With rev-vdW-DF2, we obtain for AgCuSe₄ [#11] a unit cell volume of 263.6 Å³ and a number of formula units Z of 2.

With r2SCANh, we obtain for Ba₁₆Mn₇VO₃₂ [#8] a unit cell volume of 1651 Å³ and a number of atoms in the cell of 112.